First-principles data

rhombohedral B4C, N replacing C, 6c lattice site at (0, 0, 0.11) in reduced coordinates by r2SCAN with HSE06 band edges => zero-phonon line (ZPL) for hole capture at q = 0 1.55 eV, structural relaxation energy after a defect of charge 0 captures a hole 0.31 eV, average phonon energy for hole capture in charge state 0 99 meV, lower limit on the Huang–Rhys factor for hole capture by a center of charge 0 3.1, classical hole capture barrier (q = 0) 1.25 eV, luminescence band maximum for radiative capture of a hole by the defect with charge 0 1.24 eV